According to HSE06 hybrid DFT, Li₂MgO₂ (P3̄m1) has a theoretical electronic band gap of 6.8 eV. At the r2SCAN meta-GGA level, BCuScSe₂Ti (P3m1) shows a V/N of 17 Å³/atom. At the r2SCAN meta-GGA level, G-phase Ge₇Ni₁₆Ti₆ shows a Ni–Ge nearest-neighbor distance of 2.30 angstrom and a Ti–Ni nearest-neighbor distance of 2.67 angstrom. According to r2SCAN meta-GGA, AgF₈Li₂Ti (Cmmm) has a net magnetization of 0.0 μB/atom. According to r²SCAN+U+rVV10, Cl₆Cs₃Ti (C2/c) has an effective density of states in the valence band at 300 K of 5.2e+20 cm^-3, a VB1–VB2 splitting in the spin channel of the VBM of 0.00 eV and an energy separation between the spin-up and spin-down valence-band maxima of 1.76 eV. At the r2SCAN meta-GGA level, CoNiAs (Amm2) shows a site magnetic moment (max.) of 1.39 μ_B, a μ_0M_s of 0.00 T, an absolute spin polarisation at the Fermi level of 0.00 % and an energy change from FM to the most stable non-FM ordering of -96 meV per magnetic atom. According to r2SCAN meta-GGA, 1T-LiTiS2 (P-3m1) has an electronic DOS at the Fermi energy of 0.31 per eV per atom. According to HSE06 hybrid DFT, LaO₂Rb (R3̄m) (remark: doubtful) has a hole conductivity effective mass (directional harmonic mean) of 1.185 m0. According to r2SCAN meta-GGA, Ag₂Al₆F₃₄Sr₇ (C2/m) has an electron effective mass m* of 1.10 m0. At the r2SCAN meta-GGA level, La2Au2In3 (C2/m) shows a volume-normalized absorption cross section of a small nanosphere in water (400–700 nm) of 19 μm²/μm³ and a volume-normalized absorption cross section of a small nanosphere in water (700–1350 nm) of 5.2 μm²/μm³. According to r²SCAN+rVV10 with HSE06 band edges, N on the O site (N(O)) in αII-O₅PV (on the 2c site with fractional coordinates (0.25, 0.25, 0.75)) has a zero-phonon line for electron capture in charge state 0 of 1.88 eV. At the HSE06 + SOC level, holes in WSeS (P-6m2) shows a S (600 K, doping 1e+18 cm⁻³) of 542 μV/K, a S (600 K, doping 1e+19 cm⁻³) of 345 μV/K, a S (600 K, doping 1e+20 cm⁻³) of 160 μV/K and a S (600 K, doping 1e+21 cm⁻³) of 46 μV/K.